Simulation summary

beryllium zinc oxide (BeZn$_5$O$_6$) (P31m)
functional: MACE-MPA-0 (machine-learned potential)
volume of the unit cell: 136.2 Å³
number of formula units Z: 1

intermetallic Pd$_2$Cu$_8$Be$_9$Pb (P4/nmm)
functional: r²SCAN
volume of the unit cell: 450.0 Å³
number of atoms in the cell: 40

Zr$_3$C$_2$N (I4/mmm)
functional: SevenNet-l3i5 (machine-learned potential)
volume of the unit cell (Z = 2): 154.9 Å³

dichromium trisulfide (R-3c)
functional: r2SCAN+rVV10
volume of the unit cell (hexagonal axes, Z = 6): 507.9 Å³